Computed values

Calculations on orthorhombic GdAsS (#62) with r²SCAN yield a states at the Fermi level of 0.002 per eV per atom.
With r²SCAN, we obtain for monoclinic silver iridium oxide Ag$_2$Ir$_3$O$_8$ (#12) a states at the Fermi level of 0.41 per eV per atom.